First-principles data

## rock-salt FK
r2SCAN+rVV10 results
total magnetic moment: 0.00 μB/formula unit

## CCo$_{2}$FeSn (space group P4/mmm, tetragonal)
DFT-PBE results
remark: another spin order may be lower
total magnetic moment: 2.44 μB/formula unit